Calculated properties

formula, symmetry, system, functional, remark, result
Ba2GaO6Ru, "Fm-3m, No. 225", -, r²SCAN, -, Ba 5p orbital occupancy per atom 5.9; band center ε_5p − E_VBM of occupied Ba states -10.57 eV; Ga 4s orbital occupancy per atom 0.5; band center ε_4s − E_VBM of occupied Ga states -7.13 eV; Ga 4p orbital occupancy per atom 0.7; band center ε_4p − E_VBM of occupied Ga states -4.82 eV
MnO2Rb, "P-1, No. 2", -, r²SCAN+U, -, elastic constant C24 -4.7 GPa; elastic constant C25 -1.2 GPa; elastic constant C26 -9.3 GPa; elastic constant C34 30.7 GPa; elastic constant C35 5.6 GPa; elastic constant C36 -2.6 GPa
Ga2InLa4, "R-3m, No. 166", -, HSE06, doubtful: it includes the strain energy of another functional's geometry, ΔE_f -0.49 eV/atom
AlIr6Mg5, "Immm, No. 71", -, PBEsol, -, DOS within ~0.4 eV of E_F 0.706 states/eV per atom; Hill shear modulus 79.26 GPa; modulus of elasticity (Hill average) 205.3 GPa; polycrystalline Poisson's ratio ν (Hill average) 0.295; longitudinal sound velocity v_l (polycrystalline) 4.666 km s⁻¹; polycrystalline shear wave velocity 2.517 km s⁻¹
As2Ca2Mg2O, "I4/mmm, No. 139", holes in the valence band, HSE06 with spin–orbit coupling, -, "S (900 K, doping 1e+18 cm⁻³) 719 μV K⁻¹; S (900 K, doping 1e+19 cm⁻³) 521 μV K⁻¹; S (900 K, doping 1e+20 cm⁻³) 329 μV K⁻¹; S (900 K, doping 1e+21 cm⁻³) 172 μV K⁻¹"
HfN4Sr4, "P-1, No. 2", -, r²SCAN, -, elastic constant C11 136 GPa; elastic constant C12 47.0 GPa; elastic constant C13 60.1 GPa; elastic constant C22 146 GPa; elastic constant C23 44.8 GPa; elastic constant C33 117 GPa
Cl9Cs5Nb2S4, "Immm, No. 71", sulfur vacancy (V_S), r²SCAN+rVV10 with HSE06 band edges, -, ZPL energy for hole capture by the -1 charge state 2.19 eV; reorganisation energy λ for hole capture by a centre of charge -1 0.43 eV; mean energy of the phonons coupled to hole capture by a centre of charge -1 36 meV; lower bound on the Huang–Rhys factor S for hole capture in charge state -1 11.9; classical barrier height E_b for nonradiative h⁺ capture at q = -1 1.78 eV; emission maximum assuming radiative hole capture by a center of charge -1 1.76 eV
anti-PbCl2-type Rb2Te, -, -, r²SCAN+rVV10, -, elastic constant C11 13.2 GPa; elastic constant C12 10.3 GPa; elastic constant C13 9.5 GPa; elastic constant C22 22.8 GPa; elastic constant C23 12.6 GPa; elastic constant C33 27.0 GPa
Cr4ScW, "F-43m, No. 216", -, r²SCAN, -, elastic constant C11 324 GPa; elastic constant C12 178 GPa; elastic constant C44 96.1 GPa
2H-Se2W, -, "sodium dopant on a tungsten site (Na_W), under the most favorable growth conditions for the defect", r²SCAN+rVV10 with HSE06 band edges, -, formation energy (E_F = E_g/2) 3.70 eV
LiNi5P, "P4/mmm, No. 123", uniaxial strain ε = +4.5% along [110], r²SCAN+rVV10, -, mean atomic volume 11.1 Å^3/atom
Be4KP3, "P4/mmm, No. 123", -, r²SCAN, -, electron effective mass m* 0.42 m₀
MgNi2O3, Immm, -, MACE-MPA-0 (machine-learned potential), -, Hill shear modulus 92.83 GPa; modulus of elasticity (Hill average) 231.8 GPa; Γ-point frequency of the computational cell's topmost phonon branch 444.2 cm⁻¹; polycrystalline Poisson's ratio ν (Hill average) 0.248; longitudinal sound velocity v_l (polycrystalline) 7.130 km s⁻¹; polycrystalline shear wave velocity 4.125 km s⁻¹
BiMg2Rb2Sb, "P4mm, No. 99", -, HSE06, doubtful, harmonic average of the effective mass of holes over crystal directions 0.470 m₀
I-42d CuAlSe2(110) on F-43m ZnS(110), -, -, r²SCAN+rVV10, -, VBO (CuAlSe2 relative to ZnS) 1.32 eV
MnNbO6Sr2, "C2/c, No. 15", -, r²SCAN+U shifted to the HSE06 gap, -, calculated excess of the optical onset over the energy gap 0.13 eV; threshold energy for direct absorption of 10 per micrometer 3.16 eV; direct-transition absorption coefficient α(589 nm) 0.00 per μm; ideal solar cell efficiency for a 0.5 μm thick absorber with direct absorption only 6.6 %